First-principles data

- TaMoAu2 (Cmmm): PBEsol frequency of the lowest Γ-point optical mode (negative values denote imaginary frequencies) 61.19 cm-1
- CrSiPO (P4/nmm, no. 129): r2SCAN electric field gradient Vzz at P -4.83 ×10²¹ V/m², quadrupole asymmetry parameter for phosphorus 0.12, electric field gradient Vzz at O -4.87 ×10²¹ V/m², quadrupole asymmetry parameter for oxygen 0.05, absolute value of eQV_zz/h at the oxygen nucleus 3.01 MHz, highest nuclear quadrupole resonance frequency of oxygen 0.904 MHz
- Ca2RhCu2 (Immm, no. 71): r2SCAN N_3d(EF) of Ca in states/(eV·Ca atom) 0.26, N_4d(EF) of Rh in states/(eV·Rh atom) 0.56, N_3d(EF) of Cu in states/(eV·Cu atom) 0.11
- 3R delafossite YCuO2: r2SCAN+D3(BJ)-ATM total (electronic + ionic) dielectric constant 10.2
- Y2MgZn4 (C2/m, no. 12), (001) surface, terminated by Mg over Y: r2SCAN vacuum work function 3.52 eV
- In3NSb2 (I-4m2, no. 119), (100) surface, d_slab = 6.3 Å: r2SCAN+D3(BJ)-ATM surface formation energy 0.53 J/m^2
- TiRuCoGa (F-43m, no. 216), at 4 GPa: SevenNet-0 (machine-learned potential) frequency of the lowest Γ-point optical mode (negative values denote imaginary frequencies) 123.2 cm-1
- Sr2Mg2Pd (C2/c, no. 15): r2SCAN elastic stiffness C11 40.6 GPa, elastic stiffness C12 16.9 GPa, elastic stiffness C13 24.4 GPa, elastic stiffness C22 52.5 GPa, elastic stiffness C23 21.3 GPa, elastic stiffness C33 49.8 GPa
- Ti2PdZn8 (C2/m, no. 12): r2SCAN titanium 3d occupation number per atom 3.3, EF-referenced center of mass of the occupied Ti 3d partial DOS -1.61 eV, palladium 4d occupation number per atom 9.6, EF-referenced center of mass of the occupied Pd 4d partial DOS -3.46 eV, zinc 3d occupation number per atom 10, EF-referenced center of mass of the occupied Zn 3d partial DOS -7.71 eV
- Na8Mn4O11 (P1, no. 1): r2SCAN+U energy above the convex hull 20 meV per atom, mass density 3.77 g/cm3
- Sc3CdC (Pm-3m): r2SCAN (remark: the magnetic order is undecided) maximum local magnetic moment 0.11 μ_B, spontaneous magnetization 0.10 T, modulus of the electron spin polarization P(EF) 50 %
- ZrTaC2 (P-3m1): PET-OMat-S (machine-learned potential) VRH shear modulus G 179.6 GPa, polycrystalline Young's modulus (Hill) 437.7 GPa, elastic stiffness constant C11 490.0 GPa, elastic stiffness constant C12 134.8 GPa, elastic stiffness constant C13 153.5 GPa, elastic stiffness constant C33 467.0 GPa